First-principles data

| Compound | Symmetry | System | Functional | Result |
|---|---|---|---|---|
| calcium aluminum tantalum oxide (Ca2AlTaO6) | P21/c | - | r2SCAN | lattice thermal conductivity along the most conductive direction at 300 K (BTE, r2SCAN) 6.86 W/mK |
| SnWO4 | P213 | - | r2SCAN | minimum tungsten–oxygen bond distance d_min 1.76 Å; minimum tin–oxygen bond distance d_min 2.18 Å |
| Cu2ZnSnSe3S | P1 | at 300 K | r2SCAN | wavenumber below which vibrational modes carry 50% of the heat current 28 cm⁻¹; wavenumber below which vibrational modes carry 90% of the heat current 62 cm⁻¹ |
| C2H3AgN6O2 | P21/c | - | r2SCAN+rVV10 | elastic stiffness C46 -0.4 GPa |